Computed values

Calculations on S in an interstitial position in cubic O4SiTi (F-43m, cubic) with r²SCAN yield a binding energy of one added S atom of -1.87 eV, a volume that one added S atom takes up of -52.0 Å³ and a change of the cell's net moment with one S atom added of 0.00 μB.